When ZrSn$_{2}$Br$_{8}$ (#12) is calculated with HSE06, the computed E$_{g}$^dir is 3.01 eV, the computed electronic band gap E$_{g}$ with SOC included is 2.81 eV and the computed minimum direct band gap with spin-orbit coupling is 2.97 eV.
We ran HSE06 on NaP$_{5}$ (#62) and found that its computed E$_{g}$^dir is 2.07 eV and its computed electronic band gap E$_{g}$ with SOC included is 2.06 eV.
We ran r2SCAN+U on BaPr$_{2}$CuO$_{5}$ (#127) (remark: 4f levels left out) and found that its computed E$_{g}$^dir is 2.76 eV.
When RbHg$_{2}$MnCl$_{8}$ (#2) is calculated with r2SCAN+U+rVV10, the computed E$_{g}$^dir is 1.23 eV and the computed electronic band gap E$_{g}$ with SOC included is 1.13 eV.
We ran HSE06 on CuCoOS (#11) and found that its computed E$_{g}$^dir is 0.43 eV.
We ran HSE06 on Ag$_{2}$PbFeF$_{8}$ (#10) and found that its computed E$_{g}$^dir is 0.86 eV and its computed electronic band gap E$_{g}$ with SOC included is 0.76 eV.
We ran HSE06 on NpHCl6 (P-1) and found that its computed E$_{g}$^dir is 2.85 eV.
We ran r²SCAN on MgNb$_{2}$O$_{4}$ (#58) (spin-unpolarized) and found that its computed E$_{g}$^dir is 1.68 eV.